DFT results

compound & symmetry & theory & result \\
\hline
TiHfCN & R3m, #160 & MACE-MPA-0 (machine-learned potential) & unit cell volume (hexagonal axes) 132.0 Å³; number of formula units Z 3 \\
CoNi2Si6 & P-3m1, #164 & DFT (PBEsol) & unit cell volume (Z = 1) 114.5 Å³ \\